Calculated properties

Compound; Space group; Theory; Energy of mixing from TiMnRhSn and TiMnIrSn in the F-43m structure [meV/atom]
Ti₃Mn₃IrRh₂Sn₃; Imm2; r2SCAN+rVV10; -0.372